We ran r2SCAN+rVV10 on triclinic C₁₃H₁₃CuKN₂O₃S (P1̄) and found that its number of electrons in occupied 3p states per S atom is 4.3 and its mean energy of the filled sulfur 3p states measured from the valence band edge is -2.50 eV.